DFT results

Within r²SCAN, CaAl2C2 (P-3m1) (elements: metals) is found to have an energy cost of the most favourable interchange of two atoms of different species of 5.55 eV.

Mn3Al2B (P4132) (elements: metals) was studied in r²SCAN, where its energy cost of the most favourable interchange of two atoms of different species equals 0.94 eV.